{"compound": "MnRh2Al", "space_group": "P4/mmm, No. 123", "method": "PET-OMat-S (machine-learned potential)", "volume of the conventional unit cell (Z = 1) [Å³]": 54.65}
{"compound": "InAlGa2P3As", "space_group": "Pm", "method": "AM05", "volume of the conventional unit cell [Å³]": 180.2, "number of formula units Z": 1, "volume per atom [Å³]": 22.52}
{"compound": "SnGeTiO6", "space_group": "P312, No. 149", "method": "optB88-vdW", "cell volume (9 atoms) [Å³]": 97.43, "volume per atom [Å³]": 10.83}
{"compound": "In3SnPSe3", "space_group": "P3m1, No. 156", "method": "rev-vdW-DF2", "unit cell volume [Å³]": 234.8, "number of atoms in the cell": 8}
{"compound": "face-centered cubic argon", "method": "rVV10", "unit cell volume (4 atoms) [Å³]": 134.7}
{"compound": "Er2FeSi2", "space_group": "C2/m, No. 12", "method": "r2SCAN", "conventional cell volume (Z = 4) [Å³]": 373.8}
{"compound": "LiCoCl3", "space_group": "P21/m", "method": "r2SCAN+U+rVV10", "unit-cell volume (Z = 2) [Å³]": 223.6}
{"compound": "Nb2TeSe2", "space_group": "P21/m", "method": "r2SCAN", "unit-cell volume [Å³]": 223.2, "number of atoms in the cell": 10, "volume per atom [Å³]": 22.32}
{"compound": "LiAlF4 (lithium tetrafluoroaluminate)", "space_group": "Cmmm, No. 65", "method": "r2SCAN", "unit cell volume (12 atoms) [Å³]": 115.3}
{"compound": "Tl3Al2F9", "space_group": "P-3m1, No. 164", "method": "r2SCAN", "cell volume (14 atoms) [Å³]": 209.7}
{"compound": "Hf2TaB6", "space_group": "P6/mmm, No. 191", "method": "PBE", "unit-cell volume (Z = 1) [Å³]": 87.12, "volume per atom [Å³]": 9.680}
{"compound": "Mg2Ga7", "space_group": "P-31m, No. 162", "method": "r2SCAN", "cell volume V [Å³]": 168.8, "number of atoms in the cell": 9}